First-principles data

* Ca2NiRhH6 in Fm-3m: PBEsol volume 8.9 Å³/atom
* Hg2Ni3F15 in P1: r²SCAN+U volume 12.3 Å³/atom
* ordered ZnS0.5Se0.5 in P-4m2, tetragonal, biaxially strained by +3% in the (001) plane: Stillinger-Weber (force field) volume 22.1 Å³/atom
* CsTlSO4 in P-3m1, trigonal: r²SCAN+rVV10 volume 18.5 Å³/atom
* B2NP in P-4m2, tetragonal, +0.5% uniaxial deformation along [001]: LDA volume 8.5 Å³/atom
* LaZnAsTe in R3m, rhombohedral: r²SCAN+rVV10 volume 29.4 Å³/atom
* LaOs2B2 in Fddd, orthorhombic: r²SCAN volume 15.4 Å³/atom
* ThGe2O6 in C2/m, monoclinic: r²SCAN volume 12.4 Å³/atom